Formula & Symmetry & System & Method & Remark & Result \\
\hline
LiCrMo$_{2}$O$_{8}$ & P$\bar{1}$ & - & r²SCAN+U & - & isochoric heat capacity (50 K) 35 J/(mol K); isochoric heat capacity (100 K) 94 J/(mol K); isochoric heat capacity (200 K) 175 J/(mol K); isochoric heat capacity (298 K) 218 J/(mol K); isochoric heat capacity (600 K) 270 J/(mol K); isochoric heat capacity (1000 K) 288 J/(mol K) \\
Ba$_{2}$YPt$_{4}$Sn$_{3}$ & P$\bar{4}$m2 & - & r²SCAN & - & energy above hull 76 meV/atom; cohesive energy 5.00 eV/atom; states at Fermi level 0.47 per eV per atom; unenhanced Sommerfeld coefficient 11.1 mJ/(mol K²); density 9.98 g/cm³; formation energy with spin-orbit coupling -0.904 eV/atom \\
Al$_{2}$HF$_{5}$ & C2 & - & r²SCAN & - & mean linear thermal expansion coefficient at 300 K 17.15 10⁻⁶/K; mean Grüneisen parameter at 300 K 0.721; heat capacity at constant pressure at 300 K 135.76 J/(mol K); entropy at 298.15 K 118.00 J/(mol K) \\
ZrV$_{2}$Pd$_{4}$As$_{4}$ & Pm & - & r²SCAN & - & energy above hull 68 meV/atom; cohesive energy 4.50 eV/atom; states at Fermi level 0.47 per eV per atom; unenhanced Sommerfeld coefficient 12.2 mJ/(mol K²); density 8.17 g/cm³ \\
Si–Al–O glass (24.6 at.% Si, 10.5 at.% Al and 64.9 at.% O) & - & - & r²SCAN+rVV10 & a learned potential made the glass & vibrational entropy at 300 K 1.71 k_B per atom; zero-point energy 101 meV/atom \\
RuIr$_{2}$Co$_{2}$ & - & (0001)-oriented film, about 10 Å thick (on the ordered crystal's own axes) & PBEsol+DMFT & - & electronic heat capacity coefficient γ 45.820 mJ/(mol K²) \\
Sr$_{12}$Au$_{6}$Sn & Im$\bar{3}$ & - & r²SCAN & - & energy above hull 63 meV/atom; cohesive energy 2.99 eV/atom; states at Fermi level 0.74 per eV per atom; unenhanced Sommerfeld coefficient 33.1 mJ/(mol K²); density 5.76 g/cm³; formation energy with spin-orbit coupling -0.608 eV/atom \\
glassy CoFeHfSi (atomic ratio Co:Fe:Hf:Si = 53:27:14:6) & - & - & r²SCAN & a learned potential made the glass & vibrational entropy at 300 K 3.72 k_B per atom; zero-point energy 35.6 meV/atom \\
Ba$_{4}$SnP$_{4}$ & P4$_{2}$/nmc & - & r²SCAN+rVV10 & - & isochoric heat capacity (50 K) 96.3 J/(mol K); isochoric heat capacity (100 K) 162.0 J/(mol K); isochoric heat capacity (200 K) 202.5 J/(mol K); isochoric heat capacity (298 K) 214.2 J/(mol K); isochoric heat capacity (600 K) 221.4 J/(mol K); isochoric heat capacity (1000 K) 223.2 J/(mol K) \\
Sc4Pt3Ag & R-3m & - & r²SCAN & - & energy above hull 5 meV/atom; cohesive energy 5.57 eV/atom; states at Fermi level 0.60 per eV per atom; unenhanced Sommerfeld coefficient 11.28 mJ/(mol K²); density 9.98 g/cm³; formation energy with spin-orbit coupling -1.054 eV/atom \\
KSn2I8 & C2/m & - & r²SCAN+rVV10 & - & energy above hull 92 meV/atom; cohesive energy 2.34 eV/atom; states at Fermi level 0.41 per eV per atom; unenhanced Sommerfeld coefficient 10.6 mJ/(mol K²); density 4.13 g/cm³; formation energy with spin-orbit coupling -0.558 eV/atom \\
CeGd$_{4}$N$_{5}$ & I4/m & - & r²SCAN & - & energy above hull 2 meV/atom; cohesive energy 6.17 eV/atom; states at Fermi level 0.46 per eV per atom; unenhanced Sommerfeld coefficient 10.8 mJ/(mol K²); density 8.98 g/cm³ \\
Y2RuNi & P4/mmm & (110) surface, 4.7 Å film & PBEsol+DMFT & - & electronic heat capacity coefficient γ 7.592 mJ/(mol K²) \\
Zr$_{6}$AgZn$_{5}$ & Immm & - & r²SCAN & - & energy above hull 40 meV/atom; cohesive energy 3.95 eV/atom; states at Fermi level 0.58 per eV per atom; unenhanced Sommerfeld coefficient 16.3 mJ/(mol K²); density 7.27 g/cm³ \\
ZrTiNi$_{2}$Ge$_{4}$ & P4mm & at 5 GPa & PBEsol+DMFT & - & electronic heat capacity coefficient γ 13.080 mJ/(mol K²) \\
Zr$_{2}$VMnGe$_{2}$ & P$\bar{4}$m2 & (001) face, 21.2 Å film & PBEsol+DMFT & - & electronic heat capacity coefficient γ 34.452 mJ/(mol K²) \\